{"formula": "W2YbLiO8", "sg": "P2/c, monoclinic", "xc": "DFT-r2SCAN", "spin magnetic moment of Yb [μB]": 0.94}
{"formula": "Pd (111) on top of Ag2GeS3 (100)", "xc": "r²SCAN+rVV10", "closest atomic contact across the interface [angstrom]": 2.31, "interface dipole potential [eV]": 0.348}
{"formula": "BiScSe3", "sg": "R3m", "xc": "r²SCAN+rVV10", "formation energy per atom [eV per atom]": -1.17}
{"formula": "rutile TiO2", "sg": "P42/mnm", "case": "interstitial C", "xc": "DFT-HSE06", "PL band width W(300 K) for hole capture by the +3 state [eV]": 0.72}
{"formula": "AgCNH2S2", "sg": "I-42d, tetragonal", "case": "n-type carriers", "xc": "HSE06 with spin–orbit coupling", "thermoelectric power at 300 K and a carrier density of 1e+18 cm⁻³ [μV K⁻¹]": -508, "thermoelectric power at 300 K and a carrier density of 1e+19 cm⁻³ [μV K⁻¹]": -312, "thermoelectric power at 300 K and a carrier density of 1e+20 cm⁻³ [μV K⁻¹]": -136, "thermoelectric power at 300 K and a carrier density of 1e+21 cm⁻³ [μV K⁻¹]": -31}
{"formula": "La3TiSe6", "sg": "Cmc21", "xc": "r²SCAN+rVV10", "magnetic moment [μB/atom]": 0.10}
{"formula": "ZnSiAsP", "sg": "I212121", "case": "holes", "xc": "HSE06 with spin–orbit coupling", "peak τ-scaled power factor σS²/τ at 300 K under the constraint abs(S) ≥ 100 μV K⁻¹ [×10¹⁰ W/(m K² s)]": 11, "peak τ-scaled power factor σS²/τ at 600 K under the constraint abs(S) ≥ 100 μV K⁻¹ [×10¹⁰ W/(m K² s)]": 41}
{"formula": "Sn2PdIrLa", "sg": "P4/nmm, tetragonal", "xc": "DFT-r2SCAN", "average Bader volume per La atom [Å3]": 22.9, "average Bader volume per Ir atom [Å3]": 26.4, "average Bader volume per Pd atom [Å3]": 22.1, "average Bader volume per Sn atom [Å3]": 20.4}